First-principles data

Boltzmann equation in r²SCAN+U, with Li's mass set to 63.5 gives Li1 Mn1 O4 V1 (space group Cmcm) (temperature: 300, mass of: Li, mass: 63.5) (remark: without scattering by spins) a lattice thermal conductivity along b at 300 K by the Boltzmann equation in r2SCAN+U, with one element's mass changed of 3.49 W/(m K) and a lattice thermal conductivity along c at 300 K by the Boltzmann equation in r2SCAN+U, with one element's mass changed of 4.24 W/(m K).
Boltzmann equation in r²SCAN+U, with Cd's mass set to 300 predicts that Cd2 Mn3 O8 (space group C2/m) (temperature: 300, mass of: Cd, mass: 300.0) (remark: without scattering by spins) has a lattice thermal conductivity along b at 300 K by the Boltzmann equation in r2SCAN+U, with one element's mass changed of 8.10 W/(m K) and a lattice thermal conductivity along c at 300 K by the Boltzmann equation in r2SCAN+U, with one element's mass changed of 10.16 W/(m K).